r²SCAN gives Fe2NiC (space group Cc) (remark: another spin order may be lower) a net magnetic moment of 4.65 μB/formula unit. HSE06 gives Ba2BiAlO6 (space group Fm-3m) a net magnetic moment of 0.00 μB/formula unit. PBEsol gives Nb7VO20 (space group Immm) a net magnetic moment of 0.00 μB/formula unit. r2SCAN+rVV10 gives CoHPO3·H2O (space group Pca21) a net magnetic moment of 0.00 μB/formula unit. PBEsol gives Fe2PtMn2Ni2 (space group C2/m) (remark: another spin order may be lower) a net magnetic moment of 13.01 μB/formula unit. r²SCAN predicts that Na3VO4 (sodium orthovanadate) (space group P21/c) has a net magnetic moment of 0.00 μB/formula unit. r2SCAN+rVV10 predicts that Ca6N3HCl2 (space group P-3m1) has a net magnetic moment of 0.00 μB/formula unit. vdW-DF-cx gives YGaC (space group Cmcm) a net magnetic moment of 0.00 μB/formula unit. r²SCAN predicts that Na2MnP (space group Cmcm) has a net magnetic moment of 0.00 μB/formula unit. r²SCAN gives K3Cu3Sb2 (space group R-3m) a net magnetic moment of 0.00 μB/formula unit. WC predicts that AlTi2BiO6 (space group I4mm) (remark: another spin order may be lower) has a net magnetic moment of 1.69 μB/formula unit. LDA predicts that CoCuAl2 (space group P3m1) (remark: another spin order may be lower) has a net magnetic moment of 0.98 μB/formula unit.